Simulation summary

Compound  Space group  Functional  Remark  Result
Li2MnHf2Se6  C2/m  r²SCAN  -  mean Mn spin moment together with the spin it induces in its surroundings 5 μ_B
Cs3AgMn2Cl9  P-3m1  r²SCAN  -  mean Mn spin moment together with the spin it induces in its surroundings 4.49 μ_B
C16H20CoMo6N6O22  P-1  r2SCAN+rVV10  Some of its fitted couplings may be false, so none of these values can be relied on  mean Co spin moment together with the spin it induces in its surroundings 3 μ_B
Ag2 Ni1 O2  C2/m  r²SCAN  -  mean Ni spin moment together with the spin it induces in its surroundings 0.94 μ_B
Ca2 Ir1 O6 Ru1  C2/m  r²SCAN  -  mean Ru spin moment together with the spin it induces in its surroundings 1.74 μ_B; mean Ir spin moment together with the spin it induces in its surroundings 0.76 μ_B
K2 Ni2 O6 Te1  C2/m  r2SCAN+U  -  mean Ni spin moment together with the spin it induces in its surroundings 2 μ_B
C1 Co2 Ga2 La2  C2/m  r²SCAN  The state that began with all its spins parallel has lost its moments, and lies 25 meV per spin above this order in r2SCAN, which is far less than parallel spins do in the model. So its spins don't follow the model, and none of these values can be relied on  mean Co spin moment together with the spin it induces in its surroundings 0.72 μ_B
Fe1 O12 Ti1 V4  C2  r2SCAN+U  -  mean Fe spin moment together with the spin it induces in its surroundings 4 μ_B
manganese gallium selenide  P-42m  r2SCAN+rVV10  -  mean Mn spin moment together with the spin it induces in its surroundings 5 μ_B
Cl6 I1 Os1  C2/m  r2SCAN+rVV10  -  mean Os spin moment together with the spin it induces in its surroundings 3 μ_B
Ag1 Cr1 F4  P2_1/c  r2SCAN+U  -  mean Cr spin moment together with the spin it induces in its surroundings 3 μ_B
calcium manganese pyrophosphate  P-1  r2SCAN+U  -  mean Mn spin moment together with the spin it induces in its surroundings 5 μ_B
Y2MnCrO6  P21/c  r2SCAN+U  -  mean Mn spin moment together with the spin it induces in its surroundings 4 μ_B; mean Cr spin moment together with the spin it induces in its surroundings 3 μ_B
Ba1 Cr2 In1 O8  P-3  r²SCAN  -  mean Cr spin moment together with the spin it induces in its surroundings 0.50 μ_B
K2 Mo1 O6 U1  I4/mmm  r2SCAN+U  -  mean Mo spin moment together with the spin it induces in its surroundings 2 μ_B
F5 Fe1 Y1  C2/c  r2SCAN+U  -  mean Fe spin moment together with the spin it induces in its surroundings 4 μ_B
Mg1 Mn1 O12 V4  P1  r2SCAN+U  -  mean Mn spin moment together with the spin it induces in its surroundings 4 μ_B
Fe2 Rb1 Te3  Cmcm  r²SCAN  -  mean Fe spin moment together with the spin it induces in its surroundings 3.68 μ_B
Co1 K2 O4 Rb1  I-42m  r2SCAN+U  -  mean Co spin moment together with the spin it induces in its surroundings 4 μ_B
Cr2 Ni1 Rh2  C2/m  r²SCAN  -  mean Cr spin moment together with the spin it induces in its surroundings 2.2 μ_B
AgZr(BO3)2  C2/c  r²SCAN  -  mean Ag spin moment together with the spin it induces in its surroundings 1 μ_B
Cl6 Rb1 Re1  R-3  r²SCAN  -  mean Re spin moment together with the spin it induces in its surroundings 1.98 μ_B